First-principles data

When Ti2CuSn (P4/mmm, No. 123) is calculated with AM05, the conventional cell volume (Z = 1) is 64.11 Å³.

When W4SSe7 (P3m1, No. 156) is calculated with PBE+D3(BJ), the unit-cell volume is 234.0 Å³, the number of formula units Z is 1 and the volume per atom is 19.50 Å³.

We ran SevenNet-l3i5 (machine-learned potential) on LiIr (P-6m2, No. 187) and found that its conventional cell volume (Z = 1) is 27.25 Å³ and its volume per atom is 13.62 Å³.

We ran rev-vdW-DF2 on Hf2SnC MAX phase and found that its unit cell volume is 138.0 Å³ and its number of atoms in the cell is 8.